DFT results

At the r2SCAN meta-GGA level, Rh4Mn3Sb [I4/mmm, No. 139] shows a 3d orbital population per Mn atom (occupied states) of 5.5, a centroid of the occupied Mn 3d PDOS (EF = 0) of -2.84 eV, a 4d orbital population per Rh atom (occupied states) of 8.5, a centroid of the occupied Rh 4d PDOS (EF = 0) of -2.84 eV, a 5s orbital population per Sb atom (occupied states) of 1.5 and a centroid of the occupied Sb 5s PDOS (EF = 0) of -11.13 eV.
According to r2SCAN meta-GGA, VPbOF5 [Pbcm, No. 57] has a ΔE(VB1–VB2) of 0.06 eV.
At the r²SCAN+rVV10 level, C5H6Cl2GaN [P-1, No. 2] shows a 2p orbital population per N atom (occupied states) of 3.5, a centroid of the occupied N 2p PDOS (E_VBM = 0) of -4.45 eV, a 1s orbital population per H atom (occupied states) of 0.8, a centroid of the occupied H 1s PDOS (E_VBM = 0) of -4.31 eV, a 4s orbital population per Ga atom (occupied states) of 0.9 and a centroid of the occupied Ga 4s PDOS (E_VBM = 0) of -5.86 eV.
At the r2SCAN meta-GGA level, CdCu2GeTe2Se2 [Fmm2, No. 42] (elements: metals) shows an E_form of the lowest-energy stoichiometric antisite pair of 0.26 eV.
According to r²SCAN+U+rVV10 shifted to the HSE06 gap, Fe2AgRbCl8 [C2/m, No. 12] has a long-wavelength limit of the optical refractive index n∞ of 1.84, an optical permittivity ε_opt of 3.37, an index of refraction at 589 nm of 1.96, a birefringence Δn at long wavelengths of 0.037, a 589 nm birefringence of 0.093 and a lowest photon energy with direct absorption coefficient α_dir ≥ 1 μm⁻¹ of 2.70 eV.
According to HSE06 hybrid DFT, AgNiO5As [P-1, No. 2] has a maximum absolute local magnetic moment on Ni (atomic-sphere integration) of 1.20 μ_B, a maximum absolute local magnetic moment on Ag (atomic-sphere integration) of 0.47 μ_B and a maximum absolute local magnetic moment on O (atomic-sphere integration) of 0.15 μ_B.
According to r2SCAN meta-GGA, ZnPt6Sb [Fm-3m, No. 225] has a K0 of 224 GPa.
At the r²SCAN+rVV10 shifted to the HSE06 gap level, BaKSeBr [P4/mmm, No. 123] shows a lowest photon energy with direct absorption coefficient α_dir ≥ 1 μm⁻¹ of 3.20 eV, a theoretical optical absorption onset relative to Eg of 0.02 eV, a lowest photon energy with direct absorption coefficient α_dir ≥ 10 μm⁻¹ of 3.82 eV, a direct absorption coefficient at 589 nm of 0.00 per μm and a limiting efficiency of a 0.5-micrometre-thick solar cell based on the direct absorption spectrum of 2.8 %.
According to r²SCAN + spin-orbit coupling, free holes in ZrCa6O8 [Fm-3m, No. 225] (remark: The holes are so heavy that they may hop rather than move in bands, which the calculation assumes) has a Seebeck coefficient (1e+18 cm⁻³ doping, 900 K) of 887 uV/K, a Seebeck coefficient (1e+19 cm⁻³ doping, 900 K) of 689 uV/K, a Seebeck coefficient (1e+20 cm⁻³ doping, 900 K) of 490 uV/K and a Seebeck coefficient (1e+21 cm⁻³ doping, 900 K) of 292 uV/K.
According to r2SCAN meta-GGA, Ta2SC [P63/mmc] has a ΔEf of -0.82 eV atom⁻¹.
At the r²SCAN+rVV10 level, K2CeAcTe4 [P2/m] shows a 3p orbital population per K atom (occupied states) of 6.0, a centroid of the occupied K 3p PDOS (E_VBM = 0) of -14.06 eV, a 5d orbital population per Ce atom (occupied states) of 1.7, a 4f orbital population per Ce atom (occupied states) of 1.2, a centroid of the occupied Ce 4f PDOS (E_VBM = 0) of -0.14 eV and a 6d orbital population per Ac atom (occupied states) of 1.9.
At the r²SCAN+rVV10 level, C12H10I3N2Sb [P-1, No. 2] shows a formation energy relative to the convex hull of 219 meV per atom, a crystal binding energy relative to isolated atoms of 4.77 eV atom⁻¹, a density of 2.77 g/cc and a SOC-corrected formation energy of -0.033 eV atom⁻¹.
According to r2SCAN meta-GGA, LaZn7 [Immm] has a ħω_p of 5.49 eV, a Fermi velocity vF (rms) of 7.44 ×10⁵ m/s, a ρλ of 13.6 ×10⁻¹⁶ Ω m², a minimum unscreened plasma frequency of 4.85 eV, a maximum plasma frequency of 5.86 eV and an electrical resistivity times electron mean free path (ρ·λ) for transport along the best axis of 11.8 ×10⁻¹⁶ Ω m².
According to HSE06 hybrid DFT, MgB2C2 [Cmce, No. 64] has a theoretical bandgap of 1.88 eV.
According to r²SCAN+rVV10, Bi2PdBa [Cmmm, No. 65] has a Ba-5d N(EF) per eV per Ba atom of 0.15, a Pd-4d N(EF) per eV per Pd atom of 0.058, a Bi-6s N(EF) per eV per Bi atom of 0.020 and a Bi-6p N(EF) per eV per Bi atom of 0.18.
At the r²SCAN+rVV10 level, Ta2O5-TiO2-La2O3-Nb2O5 glass (38.7 mol% TiO2, 12.1 mol% La2O3 and 8.9 mol% Nb2O5, balance Ta2O5) (remark: a learned potential made the glass) shows a high-frequency dielectric constant ε∞ of 4.52 and a zero-frequency dielectric constant of 24.1.
According to r²SCAN+rVV10 with HSE06 band edges, a Nb-for-Ti substitution in TiTlLi3S4 [P-43m, No. 215] (under the most favorable growth conditions for the defect) has a ΔHf (EF = E_VBM + Eg/2) of 0.60 eV.
According to r2SCAN meta-GGA, Co2MoTi3 [P4/mmm, No. 123] has a lattice parameter along the a axis of 3.042 Å, a lattice parameter c of 8.982 Å, a density of 7.143 g/cc, a mean nearest-neighbor separation of 2.605 Å and an average distance from Mo to its 8 nearest neighbors of 2.656 Å.
According to DFT (PBEsol), Hg2Cd4Se4TeS [Cm, No. 8] has a polycrystalline transverse sound velocity of 1.500 km s⁻¹ and a Debye characteristic temperature from elastic data of 164.4 K.
According to r2SCAN meta-GGA, RuBa39O40 [P4/m, No. 83] has a ΔEf of -2.68 eV atom⁻¹.
At the r²SCAN+rVV10 level, InBiSe2 [R3m, No. 160] (for T = 300 K) shows a third-order force as a percentage of the second-order force for classical thermal displacements of 25, a percent 4-phonon contribution to τ⁻¹ of heat-carrying phonons of 11 and a coherence contribution to lattice thermal conductivity in percent of 12.
At the r2SCAN meta-GGA level, Ni4PdS8 [F-43m, No. 216] shows a density of states within about 0.4 eV of the Fermi energy of 0.434 states/eV per atom.
At the r²SCAN+rVV10 level, TaCs3Se4 [Pnma, No. 62] (for T = 300 K) shows a median heat-carrier MFP of 2.7 nm, a median group velocity vg of the heat carriers of 0.92 km s⁻¹ and a median τ of heat-carrying phonons of 3.2 ps.
According to r2SCAN meta-GGA, Ti3BBi [Cmcm, No. 63] has an unscreened Drude ħω_p of 3.32 eV, a lowest bare plasma energy over all polarisations of 2.86 eV, a lowest plasmon energy of 17.83 eV, a solar absorptance αs (opaque) of 48 %, a visible transmittance T_vis at a film thickness of 10 nm of 24 % and a spectral width of the indefinite-permittivity range of 0.00 eV.
At the r²SCAN+rVV10 level, CsNdZnTe3 [Cmcm] (at 300 K) shows a median phonon group velocity (heat-carrying modes, minimum-κ direction) of 0.80 km s⁻¹ and a median τph (heat carriers, lowest-κ direction) of 13 ps.
At the HSE06 hybrid DFT level, MgInAsSe [P3m1] shows a theoretical bandgap of 1.33 eV.
At the HSE06 hybrid DFT level, TaCs2SeBr5 [I4mm, No. 107] shows a theoretical minimum direct band gap of 2.62 eV, a theoretical Eg^SOC of 2.47 eV and a theoretical minimum vertical band gap in the presence of SOC of 2.52 eV.
At the r²SCAN+rVV10 level, AgSn3Te4 [I4/mmm] shows an Ag-4d N(EF) per eV per Ag atom of 0.18, a Sn-5s N(EF) per eV per Sn atom of 0.18, a Sn-5p N(EF) per eV per Sn atom of 0.15, a Te-5s N(EF) per eV per Te atom of 0.016 and a Te-5p N(EF) per eV per Te atom of 0.47.
At the r²SCAN+rVV10 level, C13H13AgN4O3S [P-1, No. 2] shows a silver electric field gradient (Vzz) of -20.5 ×10²¹ V/m², an EFG asymmetry parameter η at the Ag site of 0.38, a sulfur electric field gradient (Vzz) of 0.67 ×10²¹ V/m², an EFG asymmetry parameter η at the S site of 0.35, a modulus of the sulfur nuclear quadrupole coupling e²Qq/h of 1.12 MHz and a S NQR frequency ν_NQR (highest line) of 0.571 MHz.
At the GW (G0W0@HSE06) level, Ag6GeO8S [I41/amd, No. 141] shows a theoretical minimum direct band gap of 1.53 eV, a spectral weight of the quasiparticle peak at the VBM of 0.77 and a spectral weight of the quasiparticle peak at the CBM of 0.81.
At the r²SCAN and r²SCAN+rVV10 level, PdTl2Cl4 [P4/mmm, No. 123] shows a maximum polar LO phonon wavenumber of 326 cm⁻¹.
According to r2SCAN meta-GGA, SnLi2TeO6 [Pnn2, No. 34] (remark: signs depend on the cell's orientation) has a second-order NLO tensor element d32 of 1.28 pm/V, a second-order NLO tensor element d31 of -0.67 pm/V and a second-order NLO tensor element d33 of -0.32 pm/V.